Compound & Space group & Functional & Maximum sphere-projected spin moment m_s without 4f moments [μB] \\
\hline
Mn₃Pr₂Sb₄S₁₂ & No. 2 & DFT (r2SCAN) & 4.25 \\